DFT results

r2SCAN predicts that Mg5Au (P-62m) has a 450 nm reflectance of 84 %, a 550 nm reflectance of 83 %, a 633 nm reflectance of 82 % and a 650 nm reflectance of 82 %.